DFT results

| formula | theory | remark | ΦBn [eV] | ΦBp [eV] |
|---|---|---|---|---|
| WC-type molybdenum phosphide (0001)/tetragonal manganese dioxide (110) contact | r2SCAN+rVV10 with HSE06 band edges | this method failed a lab check: a barrier's change between two metals on one substrate | 0.15 | 1.63 |